CdZn4Se5 (I-4) by an optimally tuned hybrid (PBE-based) → tuned share of exact exchange at short range 34.1 %, spread of the Wannier function that it's tuned on 3.10 Å²
rhombohedral zinc germanate by an optimally tuned hybrid (PBE-based) → tuned share of exact exchange at short range 29.3 %, spread of the Wannier function that it's tuned on 0.86 Å²
15R-zinc sulfide by an optimally tuned hybrid (PBE-based) → tuned share of exact exchange at short range 33.0 %, spread of the Wannier function that it's tuned on 2.04 Å²